Computed values

Task: estimate the DFT (r2SCAN) result for Sc4Ni2Sn5 (P2/m).
Answer: E_hull 72 meV per atom, atomization energy per atom 4.33 eV/atom, total density of states (TDOS) at E_F 0.50 per eV per atom, γ_band 13.1 mJ/(mol K²), crystallographic density D_x 6.54 g/cm³ and energy of formation including the spin-orbit interaction -0.536 eV/atom

Q: What does DFT (r2SCAN) give for TiV2Fe3 (P4/mmm)?
A: The E_hull is 38 meV per atom, the atomization energy per atom is 4.79 eV/atom, the total density of states (TDOS) at E_F is 0.71 per eV per atom, the γ_band is 9.96 mJ/(mol K²) and the crystallographic density D_x is 6.75 g/cm³.

Q: What does DFT (r2SCAN) give for V4WRu5 (P4/mmm, no. 123)?
A: The E_hull is 68 meV per atom, the atomization energy per atom is 6.03 eV/atom, the total density of states (TDOS) at E_F is 0.99 per eV per atom, the γ_band is 23.4 mJ/(mol K²), the crystallographic density D_x is 10.84 g/cm³ and the energy of formation including the spin-orbit interaction is -0.211 eV/atom.

Task: estimate the DFT (r2SCAN) result for V5GaSi2 (I4/mcm, no. 140).
Answer: E_hull 14 meV per atom, atomization energy per atom 4.94 eV/atom, total density of states (TDOS) at E_F 0.76 per eV per atom, γ_band 14.24 mJ/(mol K²) and crystallographic density D_x 5.94 g/cm³

Task: estimate the DFT (r2SCAN) result for Ca11Au4In9 (Cmmm, no. 65).
Answer: E_hull 2 meV per atom, atomization energy per atom 3.10 eV/atom, total density of states (TDOS) at E_F 0.44 per eV per atom, γ_band 25.0 mJ/(mol K²), crystallographic density D_x 5.95 g/cm³ and energy of formation including the spin-orbit interaction -0.684 eV/atom

Q: What does DFT (r2SCAN) give for Zn11GaSn (C2/m)?
A: The E_hull is 101 meV per atom, the atomization energy per atom is 1.61 eV/atom, the total density of states (TDOS) at E_F is 0.29 per eV per atom, the γ_band is 8.8 mJ/(mol K²), the crystallographic density D_x is 7.31 g/cm³ and the energy of formation including the spin-orbit interaction is 0.103 eV/atom.

Task: estimate the r2SCAN+rVV10 result for CuSI (C2/m, no. 12).
Answer: E_hull 63 meV per atom, atomization energy per atom 3.02 eV/atom, total density of states (TDOS) at E_F 0.45 per eV per atom, γ_band 3.18 mJ/(mol K²), crystallographic density D_x 4.86 g/cm³ and energy of formation including the spin-orbit interaction -0.128 eV/atom

Q: What does DFT (r2SCAN) give for Ti4Ru7Sb6 (Im-3m, no. 229)?
A: The E_hull is 294 meV per atom, the atomization energy per atom is 4.88 eV/atom, the total density of states (TDOS) at E_F is 0.62 per eV per atom, the γ_band is 24.8 mJ/(mol K²), the crystallographic density D_x is 9.22 g/cm³ and the energy of formation including the spin-orbit interaction is -0.284 eV/atom.

Task: estimate the r2SCAN+rVV10 result for BaSrAs2 (Cm, no. 8).
Answer: E_hull 88 meV per atom, atomization energy per atom 3.79 eV/atom, total density of states (TDOS) at E_F 0.02 per eV per atom, γ_band 0.20 mJ/(mol K²) and crystallographic density D_x 5.04 g/cm³

Q: What does DFT (r2SCAN) give for Sr2Pt3AuGa4 (P-4m2, no. 115)?
A: The E_hull is 8 meV per atom, the atomization energy per atom is 4.40 eV/atom, the total density of states (TDOS) at E_F is 0.46 per eV per atom, the γ_band is 10.9 mJ/(mol K²), the crystallographic density D_x is 10.16 g/cm³ and the energy of formation including the spin-orbit interaction is -0.843 eV/atom.

Q: What does DFT (r2SCAN) give for Li4Ag4Au (I4/mmm, no. 139)?
A: The E_hull is 8 meV per atom, the atomization energy per atom is 2.60 eV/atom, the total density of states (TDOS) at E_F is 0.20 per eV per atom, the γ_band is 4.32 mJ/(mol K²), the crystallographic density D_x is 7.56 g/cm³ and the energy of formation including the spin-orbit interaction is -0.244 eV/atom.

Task: estimate the DFT (r2SCAN) result for Cu6InSn (P-6m2, no. 187).
Answer: E_hull 25 meV per atom, atomization energy per atom 3.62 eV/atom, total density of states (TDOS) at E_F 0.29 per eV per atom, γ_band 5.52 mJ/(mol K²), crystallographic density D_x 9.16 g/cm³ and energy of formation including the spin-orbit interaction 0.010 eV/atom

Q: What does DFT (r2SCAN) give for Y2HfRh2 (P4/mbm, no. 127)?
A: The E_hull is 91 meV per atom, the atomization energy per atom is 5.79 eV/atom, the total density of states (TDOS) at E_F is 0.74 per eV per atom, the γ_band is 8.75 mJ/(mol K²), the crystallographic density D_x is 8.64 g/cm³ and the energy of formation including the spin-orbit interaction is -0.690 eV/atom.

Task: estimate the r2SCAN+U result for Ca3YMn4O12 (Pm, no. 6).
Answer: E_hull 2 meV per atom, total density of states (TDOS) at E_F 0.11 per eV per atom, γ_band 5.4 mJ/(mol K²) and crystallographic density D_x 4.87 g/cm³

Q: What does DFT (r2SCAN) give for Ba3Ir4Si16 (I4/mmm, no. 139)?
A: The E_hull is 83 meV per atom, the atomization energy per atom is 5.16 eV/atom, the total density of states (TDOS) at E_F is 0.56 per eV per atom, the γ_band is 30.1 mJ/(mol K²), the crystallographic density D_x is 6.29 g/cm³ and the energy of formation including the spin-orbit interaction is -0.409 eV/atom.

Q: What does r2SCAN+rVV10 give for Ba2Eu2Sb2O (I4/mmm)?
A: The E_hull is 0.0 meV per atom, the atomization energy per atom is 4.42 eV/atom, the total density of states (TDOS) at E_F is 0.10 per eV per atom, the γ_band is 1.61 mJ/(mol K²), the crystallographic density D_x is 6.31 g/cm³ and the energy of formation including the spin-orbit interaction is -1.900 eV/atom.

When CaSi2 (C12, R-3m) is measured, the density is 2.5 g/cm³.
Task: estimate the DFT (r2SCAN) result for EuGe2-type CaSi2 (P-3m1, no. 164).
Answer: E_hull 20 meV per atom, atomization energy per atom 4.22 eV/atom, total density of states (TDOS) at E_F 0.16 per eV per atom, γ_band 1.11 mJ/(mol K²) and crystallographic density D_x 2.49 g/cm³

Task: estimate the DFT (r2SCAN) result for Ba4In3Si (Pmm2, no. 25).
Answer: E_hull 39 meV per atom, atomization energy per atom 3.03 eV/atom, total density of states (TDOS) at E_F 0.24 per eV per atom, γ_band 4.48 mJ/(mol K²) and crystallographic density D_x 4.86 g/cm³

Task: estimate the r2SCAN+rVV10 result for Y5SiBi2 (Pnma).
Answer: E_hull 0.0 meV per atom, atomization energy per atom 4.84 eV/atom, total density of states (TDOS) at E_F 0.70 per eV per atom, γ_band 13.20 mJ/(mol K²), crystallographic density D_x 6.66 g/cm³ and energy of formation including the spin-orbit interaction -0.870 eV/atom

Task: estimate the DFT (r2SCAN) result for ErHg2 (P6/mmm).
Answer: E_hull 20 meV per atom, total density of states (TDOS) at E_F 0.49 per eV per atom, γ_band 3.48 mJ/(mol K²), crystallographic density D_x 13.58 g/cm³, net magnetisation without the 4f contribution 0.20 μB per formula unit and energy of formation including the spin-orbit interaction -0.490 eV/atom

Task: estimate the DFT (r2SCAN) result for Ba2AuIn2 (Amm2, no. 38).
Answer: E_hull 107 meV per atom, atomization energy per atom 3.06 eV/atom, total density of states (TDOS) at E_F 0.58 per eV per atom, γ_band 6.90 mJ/(mol K²), crystallographic density D_x 6.91 g/cm³ and energy of formation including the spin-orbit interaction -0.604 eV/atom

Task: estimate the r2SCAN+U result for RbCe2Br8 (P-1, no. 2).
Answer: E_hull 49 meV per atom, total density of states (TDOS) at E_F 0.85 per eV per atom, γ_band 22.1 mJ/(mol K²) and crystallographic density D_x 3.94 g/cm³

Q: What does DFT (r2SCAN) give for Fe2Ni8Al (C2/m)?
A: The E_hull is 55 meV per atom, the atomization energy per atom is 4.74 eV/atom, the total density of states (TDOS) at E_F is 0.69 per eV per atom, the γ_band is 17.9 mJ/(mol K²) and the crystallographic density D_x is 8.38 g/cm³.

Q: What does DFT (r2SCAN) give for Sc4Ru5Al (P4/mmm, no. 123)?
A: The E_hull is 18 meV per atom, the atomization energy per atom is 5.69 eV/atom, the total density of states (TDOS) at E_F is 0.82 per eV per atom, the γ_band is 19.3 mJ/(mol K²) and the crystallographic density D_x is 7.53 g/cm³.

Task: estimate the DFT (r2SCAN) result for ScZrSe3 (C2/m, no. 12).
Answer: E_hull 51 meV per atom, atomization energy per atom 5.19 eV/atom, total density of states (TDOS) at E_F 0.38 per eV per atom, γ_band 4.50 mJ/(mol K²) and crystallographic density D_x 5.22 g/cm³

Task: estimate the DFT (r2SCAN) result for Mg3AuGa3 (C2/m).
Answer: E_hull 19 meV per atom, atomization energy per atom 2.72 eV/atom, total density of states (TDOS) at E_F 0.27 per eV per atom, γ_band 4.41 mJ/(mol K²), crystallographic density D_x 6.01 g/cm³ and energy of formation including the spin-orbit interaction -0.287 eV/atom

Q: What does DFT (r2SCAN) give for ZrPt6Cd (P4/mmm, no. 123)?
A: The E_hull is 0.0 meV per atom, the atomization energy per atom is 5.83 eV/atom, the total density of states (TDOS) at E_F is 0.73 per eV per atom, the γ_band is 13.76 mJ/(mol K²), the crystallographic density D_x is 17.68 g/cm³ and the energy of formation including the spin-orbit interaction is -0.694 eV/atom.

Q: What does DFT (r2SCAN) give for La2Ni4Ga3Sn (P-4m2)?
A: The E_hull is 24 meV per atom, the atomization energy per atom is 4.39 eV/atom, the total density of states (TDOS) at E_F is 0.69 per eV per atom, the γ_band is 16.2 mJ/(mol K²), the crystallographic density D_x is 7.73 g/cm³ and the energy of formation including the spin-orbit interaction is -0.561 eV/atom.

Task: estimate the r2SCAN+U+rVV10 result for KCu2MnCl6 (C2/c, no. 15).
Answer: E_hull 95 meV per atom, total density of states (TDOS) at E_F 0.68 per eV per atom, γ_band 16.1 mJ/(mol K²) and crystallographic density D_x 2.90 g/cm³

Q: What does DFT (r2SCAN) give for CaLa2Rh4Ga3 (P-4m2, no. 115)?
A: The E_hull is 60 meV per atom, the atomization energy per atom is 4.81 eV/atom, the total density of states (TDOS) at E_F is 0.46 per eV per atom, the γ_band is 10.9 mJ/(mol K²) and the crystallographic density D_x is 7.80 g/cm³.

Task: estimate the r2SCAN+rVV10 result for Au3Bi2Sb2 (C2/m, no. 12).
Answer: E_hull 46 meV per atom, atomization energy per atom 3.14 eV/atom, total density of states (TDOS) at E_F 0.38 per eV per atom, γ_band 6.23 mJ/(mol K²), crystallographic density D_x 11.51 g/cm³ and energy of formation including the spin-orbit interaction 0.030 eV/atom

Task: estimate the DFT (r2SCAN) result for DyPt4In (F-43m, no. 216) (remark: 4f levels left out).
Answer: E_hull 65 meV per atom, total density of states (TDOS) at E_F 0.58 per eV per atom, γ_band 8.16 mJ/(mol K²), crystallographic density D_x 16.14 g/cm³ and energy of formation including the spin-orbit interaction -0.857 eV/atom